DFT results

Q: What does a fit to the RPA's screening (on r2SCAN's bands) give for chalcopyrite AgInS2 (space group I-42d)?
A: The screening parameter μ is 1.23 Å⁻¹.

Q: What does a fit to the RPA's screening (on r2SCAN's bands) give for Mg2ScSbO6 (space group #146)?
A: The screening parameter μ is 1.44 Å⁻¹.

Task: estimate the a fit to the RPA's screening (on r2SCAN's bands) result for MgCd2Te3 (space group #44).
Answer: screening parameter μ 1.12 Å⁻¹

Q: What does a fit to the RPA's screening (on r2SCAN's bands) give for 1:2 ordered perovskite barium calcium niobate?
A: The screening parameter μ is 1.40 Å⁻¹.